At the HSE06 level, HfZrNiSi2 (space group C2/m, No. 12) shows a calculated bandgap of 0.00 eV.
At the HSE06 level, AuSe6Cl2 (space group P-1, No. 2) shows a calculated bandgap of 1.04 eV.